First-principles data

r²SCAN+rVV10 run on KCaInCl4 (space group I4mm) finished: average volume per atom = 31.1 A^3/atom